CaMgCo₂H₆ (space group P4/mmm, tetragonal) by r2SCAN => unit-cell volume (Z = 1) 79.90 Å³
RbKH₂ (space group R3m, rhombohedral) by MS2 => unit-cell volume (hexagonal axes) 292.7 Å³, number of atoms in the cell 12
rock-salt InN (space group Fm-3m) by PBEsol => cell volume (8 atoms) 99.96 Å³, volume per atom 12.49 Å³
CsZnIrF₆ (space group Imma, orthorhombic) by r2SCAN => volume of the unit cell (Z = 4) 573.1 Å³